Simulation summary

Formula & Space group & Method & Remark & Result \\
\hline
Mg2Sc3Ag & P4/mmm & DFT (r2SCAN) & - & cell volume 132.2 Å³; number of formula units Z 1 \\
CoV$_{2}$Se$_{4}$ & #12 & DFT (r2SCAN) & - & unit-cell volume (14 atoms) 264.5 Å³ \\
Li2Cr3O7 & P21/m & PBE+U & - & conventional cell volume 257.0 Å³; number of formula units Z 2; volume per atom 10.71 Å³ \\
Na$_{2}$SrSnO$_{4}$ & #187 & PET-MAD-S 1.6+D3(BJ) (machine-learned potential) & - & cell volume V 124.9 Å³; number of formula units Z 1 \\
LaPd$_{5}$ & #191 & SevenNet-l3i5 (machine-learned potential) & - & conventional cell volume (Z = 1) 113.6 Å³ \\
AcAgOS & #129 & MS2 & - & volume of the unit cell (Z = 2) 156.1 Å³ \\
TiTaWCo$_{9}$ & #99 & SevenNet-0 (machine-learned potential) & - & volume of the unit cell 141.5 Å³; number of atoms in the cell 12 \\
LuZrPt$_{2}$Pb & #136 & DFT (r2SCAN) & - & unit cell volume 410.6 Å³; number of formula units Z 4 \\
ordered In$_{0.5}$Al$_{0.5}$P$_{0.5}$As$_{0.5}$ & #160 & GFN1-xTB (tight binding) & - & cell volume (hexagonal axes) 284.1 Å³; number of atoms in the cell 12 \\
LiLa$_{3}$TiO$_{7}$ & #4 & DFT (r2SCAN) & - & unit cell volume (Z = 2) 312.2 Å³ \\
La2BiAlO6 & P4/mmm & DFT-PBEsol & - & unit cell volume (Z = 1) 139.3 Å³; volume per atom 13.93 Å³ \\
EuPo & Fm-3m & hybrid DFT (HSE06) & - & unit cell volume (8 atoms) 312.8 Å³ \\
barium aluminate (BaAl$_{2}$O$_{4}$) & #182 & rigid-ion Morse (force field) & - & unit cell volume 206.7 Å³; number of atoms in the cell 14 \\
Re4OsAl4 & I4/mmm & DFT (r2SCAN) & - & volume of the conventional unit cell (Z = 2) 252.4 Å³; volume per atom 14.02 Å³ \\
FeGaSn & F-43m & DFT (r2SCAN) & not the ground state; doubtful & unit cell volume (12 atoms) 206.0 Å³ \\
Be$_{3}$Hg$_{2}$SSe$_{4}$ & #160 & hybrid DFT (HSE06) & - & conventional cell volume (hexagonal axes, Z = 3) 627.1 Å³; volume per atom 20.90 Å³ \\